DFT results

Q: What does DFT-PBEsol give for the zirconium aluminum carbide Zr₃AlC₃ (P6₃/mmc, hexagonal)?
A: The energy of formation is -0.69 eV/atom.

Task: estimate the SG4 result for ordered Mg₀.₅Zn₀.₅S₀.₅Se₀.₅ (Cc, monoclinic) (remark: doubtful: it includes the strain energy of another functional's geometry).
Answer: energy of formation -0.94 eV/atom

Q: What does DFT (r2SCAN) give for Mn₃MgSeTe₃ (C2, monoclinic)?
A: The energy of formation is -0.79 eV/atom.

Q: What does LAK give for the Pd-Al compound Pd₅Al (P4/mmm, tetragonal)?
A: The energy of formation is -0.37 eV/atom.

Q: What does AM05 give for the Ba-Pt-Hg-Sn compound Ba₂Pt₃HgSn₄ (P4̄m2, tetragonal)?
A: The energy of formation is -0.70 eV/atom.

Q: What does DFT-PBEsol give for the cesium magnesium iodide Cs₂MgI₄ (I4/mmm, tetragonal)?
A: The energy of formation is -1.52 eV/atom.

Q: What does DFT-PBEsol give for the lutetium iridium boride LuIr₂B₂ (I4/mmm, tetragonal)?
A: The energy of formation is -0.70 eV/atom.

Task: estimate the DFT (r2SCAN) result for Hf2Ir3Al9 (Cmcm).
Answer: energy of formation -0.83 eV/atom